| formula | symmetry | method | cell volume per atom [Å3/atom] |
|---|---|---|---|
| CuS6 | C2, monoclinic | DFT-PBE | 34.0 |
| TlScMo2O8 | P-3m1, trigonal | DFT (r2SCAN) | 18.1 |